Al₄Ba (I4/mmm) was studied in PBE, where its unit cell volume equals 237.6 Å³ and its number of atoms in the cell equals 10. B₂NP (Cm) was studied in r²SCAN+D3(BJ), where its conventional cell volume equals 76.74 Å³ and its number of formula units Z equals 2. Within HSE06, Co₂Fe₈GaSn (I4/mmm) (remark: doubtful: it relaxed to a cell whose proportions differ from the given one's by over 8%) is found to have a volume of the unit cell of 322.0 Å³ and a number of atoms in the cell of 24. Within r²SCAN, Ni₃PtSi₄ (P2₁/m) is found to have a cell volume V of 203.5 Å³, a number of atoms in the cell of 16 and a volume per atom of 12.72 Å³. ScZn4As2 (P42/mnm) was studied in MACE-MPA-0 (machine-learned potential), where its conventional cell volume (Z = 2) equals 257.4 Å³. Within r²SCAN, perovskite BiO₃Sr is found to have a unit cell volume (Z = 4) of 310.0 Å³. zinc-blende CdSe was studied in MACE-MPA-0 (machine-learned potential), where its volume of the unit cell (8 atoms) equals 242.4 Å³ and its volume per atom equals 30.30 Å³. L12 InMg₃ was studied in LDA, where its volume of the unit cell equals 85.52 Å³, its number of formula units Z equals 1 and its volume per atom equals 21.38 Å³.